Simulation summary

LaYTe2 (R-3m); r²SCAN+rVV10; incompressibility 64 GPa
Li2LaFe4As4 (#139); r2SCAN; incompressibility 68 GPa
Th5Co2Pd13 (#12); r2SCAN; incompressibility 149 GPa
Nb2PtGa3 (#194); r2SCAN; incompressibility 185 GPa
BaAu4Al8Si (#99); r2SCAN; incompressibility 96 GPa
LaScPt2Zn (#119); HSE06; incompressibility 105 GPa
BaIr3Ga2 (#191); r2SCAN; incompressibility 155 GPa
Ca5Ga2As6 (#55); r2SCAN; incompressibility 54 GPa